Formula	Symmetry	Method	Result
PdNiGe	#129	MACE-MPA-0 (machine-learned potential)	cell volume V (6 atoms) 83.82 Å³; volume per atom 13.97 Å³
Ag$_4$Cu	#12	EAM (force field)	cell volume V (20 atoms) 324.5 Å³
K$_2$MgCdAs$_2$	#115	WC	conventional cell volume 159.2 Å³; number of atoms in the cell 6; volume per atom 26.53 Å³
Ag$_4$SiGeS$_6$	#1	DFT (PBEsol)	unit cell volume 251.4 Å³; number of atoms in the cell 12; volume per atom 20.95 Å³
AsSe	Fm-3m	hybrid DFT (HSE06)	conventional cell volume (Z = 4) 167.9 Å³; volume per atom 20.99 Å³
Li$_3$BiSe$_4$	#121	PET-OMat-S (machine-learned potential)	unit cell volume 426.4 Å³; number of atoms in the cell 16
alpha-cristobalite silica	-	rigid-ion Morse (force field)	unit cell volume 159.4 Å³; number of formula units Z 4
MoNi4	I4/m	DFT (PBEsol)	unit cell volume (Z = 2) 112.2 Å³
Ga5N2P2As	C2221	PET-OMat-S+D3(BJ) (machine-learned potential)	cell volume V (Z = 4) 668.1 Å³
BaLaPd2Sb2	P-3m1	DFT (r2SCAN)	conventional cell volume (6 atoms) 167.5 Å³; volume per atom 27.92 Å³
MgCdZn$_2$O$_4$	#6	DFT (PBEsol)	cell volume 103.0 Å³; number of formula units Z 1; volume per atom 12.87 Å³
BaPdSc2O6	P-1	DFT (r2SCAN)	unit cell volume 1087 Å³; number of atoms in the cell 80
Ta$_2$ReMoP$_4$	#156	DFT (PBEsol)	cell volume (Z = 1) 118.0 Å³
FeO	Fm-3m	revTPSS	unit cell volume 76.00 Å³; number of formula units Z 4
KSnBi	#186	DFT (LDA)	unit cell volume 214.2 Å³; number of formula units Z 2
V$_{12}$MoRu$_3$	#123	DFT (r2SCAN)	volume of the unit cell (16 atoms) 212.8 Å³; volume per atom 13.30 Å³
HgZnSeTe	#160	Stillinger-Weber (force field)	cell volume (hexagonal axes) 338.6 Å³; number of formula units Z 3
Cs$_2$CdGe$_3$S$_8$	#19	rVV10	cell volume V (56 atoms) 1580 Å³; volume per atom 28.21 Å³
PdN2	I41/amd	SevenNet-l3i5 (machine-learned potential)	cell volume V 159.3 Å³; number of atoms in the cell 12
vacancy-ordered double perovskite rubidium hexachlorostannate	#225	DFT (PBE)	volume of the conventional unit cell (36 atoms) 1132 Å³
Cu3Sb2	Ibam	DFT (r2SCAN)	unit cell volume (20 atoms) 357.8 Å³
K$_2$BiSbO$_6$	#146	DFT (PBE)	unit cell volume (hexagonal axes, 30 atoms) 512.0 Å³; volume per atom 17.07 Å³
YBiO$_3$	#148	DFT (r2SCAN)	unit cell volume (hexagonal axes, Z = 6) 519.6 Å³
TaFe$_3$	#115	DFT (r2SCAN)	cell volume V 157.4 Å³; number of atoms in the cell 12
CaZn$_2$Al$_4$	#65	DFT (r2SCAN)	cell volume (Z = 2) 255.5 Å³
SrCaMgAsP	#36	mBEEF	volume of the unit cell 519.4 Å³; number of formula units Z 4; volume per atom 25.97 Å³
Ba$_4$Si$_3$GeN$_8$	#81	DFT (PBEsol)	unit cell volume 232.8 Å³; number of formula units Z 1; volume per atom 14.55 Å³
Ga$_2$AlInAsSb$_3$	#8	vdW-DF-cx	unit cell volume 471.5 Å³; number of formula units Z 2; volume per atom 29.47 Å³
Pd2AlGa	P4/mmm	hybrid DFT (HSE06)	volume of the unit cell 57.45 Å³; number of formula units Z 1
SrLaPt$_2$Si$_2$	#44	DFT (r2SCAN)	cell volume V (12 atoms) 268.8 Å³
B$_3$N$_2$As	#119	PET-OMAD-S (machine-learned potential)	unit-cell volume (12 atoms) 97.25 Å³
RhPd$_{12}$Ag$_3$	#123	DFT (r2SCAN)	unit cell volume (Z = 1) 244.6 Å³